Computed values

| crystal | symmetry | method | real part ε1 of the complex permittivity for 633 nm light | absorptive part ε2 of the complex permittivity for 633 nm light |
|---|---|---|---|---|
| Y5Pd2As | I4/mcm | r2SCAN | -4.7 | 13 |